Simulation summary

HSE06 predicts that In5Ga3As8 (Pmm2, #25) has a calculated bandgap of 0.52 eV.

r2SCAN with HSE06 band edges gives a Ru substitutional on Zr in ZrO2 (P42/nmc, #137) (remark: further charges may be stable) a zero-phonon line for hole capture in charge state -1 of 3.17 eV, a lattice relaxation energy for hole capture by the -1 charge state of 1.12 eV, an average phonon energy ⟨ħω⟩ for hole trapping at a defect of charge -1 of 63 meV, a lower-bound Huang-Rhys factor for capture of a hole by the defect with charge -1 of 17.6, a classical activation barrier to radiationless hole capture at a centre of charge -1 of 0.94 eV and a free-to-bound emission peak (radiative hole capture, initial q = -1) of 2.05 eV.

r2SCAN+rVV10 gives NdCoGe (P4/nmm, #129) (remark: 4f moments left out) a maximum on-site magnetic moment of 1.47 Bohr magnetons, a μ_0M_s of 0.00 T, an absolute DOS spin polarization at EF of 0.00 % and a lowest energy among non-FM spin configurations, referenced to FM of -38 meV per magnetic atom.

PET-OMat-S (machine-learned potential) predicts that Na2GeBr2Cl2 (Cmmm, #65) has a θD^el of 188.4 K.

r²SCAN gives Y3PdCu2Al3 (P-62m, #189) a B0 of 90 GPa.

AM05 gives CrB-type NbB (+1.5% isotropic strain within the (001) plane) a density of states within about 0.2 eV of the Fermi energy of 0.260 states/eV per atom and a mean magnitude of the group velocity on the Fermi surface of 5.665 10⁵ m/s.

r²SCAN gives BaMg2(PO4)2 (R-3, #148) a calculated bandgap of 6.41 eV.

r²SCAN predicts that SrLa2ZrO6 (R3, #146) has a mh (∥ ab) of 2.5 m_0 and a hole mass parallel to the c-axis of 6.6 m_0.

r²SCAN predicts that Y2PdPt2 (P4/mbm, #127) has a ΔEf of -1.12 eV/atom.

phonons alone in r2SCAN, at 300 K gives CaNiSiN (P4/nmm, #129) an electron mean free path λ at 300 K (r2SCAN, with any SOC correction) of 9.5 nm and an intrinsic (phonon-limited) resistivity ρ at 300 K of 27.34 μΩ-cm.

r2SCAN+U gives Be3Fe4Si3O12Se (P2, #3) a calculated minimum vertical gap between the valence and conduction bands of 3.02 eV.

r²SCAN gives RuIr5 (Cmmm) a DOS at the Fermi level of 0.76 per eV per atom.